Computed values

At the r2SCAN+rVV10 level, wurtzite BeO shows a volume of the conventional unit cell of 27.40 Å³ and a number of formula units Z of 2.
According to PET-OMat-S (machine-learned potential), Ge2STe (Pm) has a unit cell volume (4 atoms) of 106.9 Å³.
At the DFT (PBEsol) level, InGaAs2 (Cm) shows a cell volume of 609.5 Å³ and a number of atoms in the cell of 24.
According to DFT (PBEsol), In2AlAsSb2 (I-4m2) has a volume of the conventional unit cell (12 atoms) of 367.6 Å³.
According to PET-OMat-S (machine-learned potential), In6AlN7 (R3m) has a unit-cell volume (hexagonal axes) of 642.4 Å³ and a number of atoms in the cell of 42.
According to DFT (r2SCAN), TiWGe (P-62m) has a unit-cell volume (9 atoms) of 141.4 Å³ and a volume per atom of 15.71 Å³.
According to DFT (PBEsol), Ir2AuZn3 (P4/mmm) has a unit cell volume (6 atoms) of 83.80 Å³.
At the DFT (r2SCAN) level, Li2TiSiO5 (P-1) shows a cell volume V of 191.3 Å³, a number of formula units Z of 2 and a volume per atom of 10.63 Å³.